DFT results

| Formula | Space group | System | Theory | Remark | Result |
|---|---|---|---|---|---|
| antiperovskite InMn3N | No. 221 | - | DFT-PBEsol | - | lowest optical phonon frequency at Γ (imaginary shown as negative) 152.2 cm-1 |
| AgYZn2 | No. 225 | - | DFT-PBEsol | - | lowest optical phonon frequency at Γ (imaginary shown as negative) 108.5 cm-1 |
| MoTa2W2 | No. 107 | under uniaxial strain of +2% in the [100] direction | DFT-r2SCAN | - | lowest optical phonon frequency at Γ (imaginary shown as negative) 93.12 cm-1 |
| AuNi5 | No. 123 | - | EAM (force field) | - | lowest optical phonon frequency at Γ (imaginary shown as negative) 68.08 cm-1 |
| AsS2 | C2/m | - | rVV10 | - | lowest optical phonon frequency at Γ (imaginary shown as negative) -114.7 cm-1 |
| CdGa4P4Se | No. 160 | in the unit cell of CdGa4As4Se | PET-OMat-S+D3(BJ) (machine-learned potential) | - | lowest optical phonon frequency at Γ (imaginary shown as negative) 34.07 cm-1 |
| Ag3Al4Co | No. 123 | - | DFT-r2SCAN | - | lowest optical phonon frequency at Γ (imaginary shown as negative) 51.65 cm-1 |
| FO3SeY | No. 11 | under uniaxial strain of +1.5% in the [100] direction | DFT-PBEsol | - | lowest optical phonon frequency at Γ (imaginary shown as negative) 49.03 cm-1; direction-averaged optical dielectric constant 3.027; direction-averaged n(0) 1.740 |
| CoIrMo2Ru2Si6 | No. 42 | - | DFT-PBEsol | - | lowest optical phonon frequency at Γ (imaginary shown as negative) 118.3 cm-1 |
| F4Ge | No. 217 | external pressure of 4 GPa | HSE06+D3 | doubtful: two programs disagree under rVV10 | lowest optical phonon frequency at Γ (imaginary shown as negative) 169.3 cm-1 |
| CrCu2Pd | No. 123 | in the unit cell of CrPt2Pd | HSE12 | - | lowest optical phonon frequency at Γ (imaginary shown as negative) 117.5 cm-1 |
| K2SbTe4Y | No. 10 | - | DFT-PBEsol | - | lowest optical phonon frequency at Γ (imaginary shown as negative) 40.37 cm-1; direction-averaged optical dielectric constant 9.405; direction-averaged n(0) 3.067 |
| Ag4Sn2S2Te3Se | P1 | - | PET-OMat-S (machine-learned potential) | - | lowest optical phonon frequency at Γ (imaginary shown as negative) 23.39 cm-1 |
| Al4N3P | No. 121 | - | DFT-PBEsol | - | lowest optical phonon frequency at Γ (imaginary shown as negative) 230.4 cm-1 |
| W | No. 223 | +1.5% (001) biaxial strain, out-of-plane dimension fixed | spline MEAM (force field) | - | lowest optical phonon frequency at Γ (imaginary shown as negative) 50.63 cm-1 |
| C8H10N2 | No. 14 | - | CHGNet 0.3.0+D3(BJ) (machine-learned potential) | - | lowest optical phonon frequency at Γ (imaginary shown as negative) 25.10 cm-1 |
| HfS4Sr2 | No. 55 | - | DFT-r2SCAN | - | lowest optical phonon frequency at Γ (imaginary shown as negative) 20.29 cm-1; isotropic average of the lattice thermal conductivity tensor at 300 K 2.360 W m⁻¹ K⁻¹; directionally averaged lattice thermal conductivity at 300 K without isotope scattering 2.367 W m⁻¹ K⁻¹ |
| AsGaIn3Sb3 | No. 6 | - | DFT-PBEsol | - | lowest optical phonon frequency at Γ (imaginary shown as negative) 28.24 cm-1 |
| Na5Al2 | R-3m | - | DFT-HSE06 | - | lowest optical phonon frequency at Γ (imaginary shown as negative) 44.48 cm-1 |
| cubic Laves phase GdNi2 | - | - | MACE-MPA-0 (machine-learned potential) | - | lowest optical phonon frequency at Γ (imaginary shown as negative) 94.04 cm-1 |
| Cu4OS3 | No. 121 | external pressure of 5 GPa | DFT-r2SCAN | - | lowest optical phonon frequency at Γ (imaginary shown as negative) 92.04 cm-1 |
| Au2CuInSn2 | No. 160 | - | MACE-MPA-0 (machine-learned potential) | - | lowest optical phonon frequency at Γ (imaginary shown as negative) 21.07 cm-1 |
| CsCdSb | P63/mmc | - | DFT-PBEsol | - | lowest optical phonon frequency at Γ (imaginary shown as negative) 31.47 cm-1 |
| Mg6SnSSe6 | R3m | - | SevenNet-0 (machine-learned potential) | - | lowest optical phonon frequency at Γ (imaginary shown as negative) 33.33 cm-1 |